Within r²SCAN, Ca1 Fe2 N1 P1 (space group Cmcm, #63) is found to have a lattice vibrational entropy at 50 K of 3.5 J/(mol K), a lattice vibrational entropy at 100 K of 21.5 J/(mol K), a lattice vibrational entropy at 200 K of 68.0 J/(mol K), a lattice vibrational entropy at 298 K of 106.5 J/(mol K), a lattice vibrational entropy at 600 K of 185.5 J/(mol K) and a lattice vibrational entropy at 1000 K of 247.0 J/(mol K).
Sr3La4O9 (strontium lanthanum oxide) (space group R3, #146) was studied in r²SCAN, where its lattice vibrational entropy at 50 K equals 54 J/(mol K), its lattice vibrational entropy at 100 K equals 158 J/(mol K), its lattice vibrational entropy at 200 K equals 338 J/(mol K), its lattice vibrational entropy at 298 K equals 470 J/(mol K), its lattice vibrational entropy at 600 K equals 731 J/(mol K) and its lattice vibrational entropy at 1000 K equals 931 J/(mol K).
Within r²SCAN, KZnP (space group P63/mmc) is found to have a lattice vibrational entropy at 50 K of 10.5 J/(mol K), a lattice vibrational entropy at 100 K of 35.7 J/(mol K), a lattice vibrational entropy at 200 K of 75.0 J/(mol K), a lattice vibrational entropy at 298 K of 102.0 J/(mol K), a lattice vibrational entropy at 600 K of 152.4 J/(mol K) and a lattice vibrational entropy at 1000 K of 190.2 J/(mol K).
Li2 O7 P2 Pd1 (space group Imma, #74) was studied in r²SCAN, where its lattice vibrational entropy at 50 K equals 14 J/(mol K), its lattice vibrational entropy at 100 K equals 44 J/(mol K), its lattice vibrational entropy at 200 K equals 118 J/(mol K), its lattice vibrational entropy at 298 K equals 185 J/(mol K), its lattice vibrational entropy at 600 K equals 346 J/(mol K) and its lattice vibrational entropy at 1000 K equals 485 J/(mol K).
Within r²SCAN, CuFeS2 (space group I-42d) is found to have a lattice vibrational entropy at 50 K of 13.2 J/(mol K), a lattice vibrational entropy at 100 K of 39.2 J/(mol K), a lattice vibrational entropy at 200 K of 85.2 J/(mol K), a lattice vibrational entropy at 298 K of 119.2 J/(mol K), a lattice vibrational entropy at 600 K of 185.2 J/(mol K) and a lattice vibrational entropy at 1000 K of 235.2 J/(mol K). In the lab, CuFeS2 (I-42d) shows a standard entropy of 124.9 J/(mol K) (chalcopyrite, 298 K).
scheelite LuVO4 was studied in r²SCAN, where its lattice vibrational entropy at 50 K equals 7.2 J/(mol K), its lattice vibrational entropy at 100 K equals 28.2 J/(mol K), its lattice vibrational entropy at 200 K equals 74.4 J/(mol K), its lattice vibrational entropy at 298 K equals 114.0 J/(mol K), its lattice vibrational entropy at 600 K equals 201.6 J/(mol K) and its lattice vibrational entropy at 1000 K equals 273.6 J/(mol K).
Within r2SCAN+rVV10, TlLuSe2 (thallium lutetium selenide) (space group R-3m, #166) is found to have a lattice vibrational entropy at 50 K of 38.4 J/(mol K), a lattice vibrational entropy at 100 K of 85.6 J/(mol K), a lattice vibrational entropy at 200 K of 147.2 J/(mol K), a lattice vibrational entropy at 298 K of 185.6 J/(mol K), a lattice vibrational entropy at 600 K of 254.4 J/(mol K) and a lattice vibrational entropy at 1000 K of 305.2 J/(mol K).
Within r²SCAN, Ca1 O1 S2 V1 (space group C2/m, #12) is found to have a lattice vibrational entropy at 50 K of 8.0 J/(mol K), a lattice vibrational entropy at 100 K of 33.0 J/(mol K), a lattice vibrational entropy at 200 K of 86.0 J/(mol K), a lattice vibrational entropy at 298 K of 127.0 J/(mol K), a lattice vibrational entropy at 600 K of 207.5 J/(mol K) and a lattice vibrational entropy at 1000 K of 270.0 J/(mol K).
Within r²SCAN, La5Y3O12 (space group I212121) is found to have a lattice vibrational entropy at 50 K of 32 J/(mol K), a lattice vibrational entropy at 100 K of 118 J/(mol K), a lattice vibrational entropy at 200 K of 312 J/(mol K), a lattice vibrational entropy at 298 K of 468 J/(mol K), a lattice vibrational entropy at 600 K of 788 J/(mol K) and a lattice vibrational entropy at 1000 K of 1034 J/(mol K).
Within r²SCAN, Cs3 F7 Si1 (space group P4/mbm, #127) is found to have a lattice vibrational entropy at 50 K of 69 J/(mol K), a lattice vibrational entropy at 100 K of 153 J/(mol K), a lattice vibrational entropy at 200 K of 272 J/(mol K), a lattice vibrational entropy at 298 K of 358 J/(mol K), a lattice vibrational entropy at 600 K of 530 J/(mol K) and a lattice vibrational entropy at 1000 K of 666 J/(mol K).
Within r²SCAN, As3 Cd2 P1 Si2 (space group C2, #5) is found to have a lattice vibrational entropy at 50 K of 34.4 J/(mol K), a lattice vibrational entropy at 100 K of 90.4 J/(mol K), a lattice vibrational entropy at 200 K of 184.0 J/(mol K), a lattice vibrational entropy at 298 K of 251.2 J/(mol K), a lattice vibrational entropy at 600 K of 383.2 J/(mol K) and a lattice vibrational entropy at 1000 K of 483.2 J/(mol K).
Sr3BiAs (strontium bismuth arsenide) (space group Pmmn, #59) was studied in r2SCAN+rVV10, where its lattice vibrational entropy at 50 K equals 45.0 J/(mol K), its lattice vibrational entropy at 100 K equals 105.5 J/(mol K), its lattice vibrational entropy at 200 K equals 183.5 J/(mol K), its lattice vibrational entropy at 298 K equals 231.5 J/(mol K), its lattice vibrational entropy at 600 K equals 318.0 J/(mol K) and its lattice vibrational entropy at 1000 K equals 381.5 J/(mol K).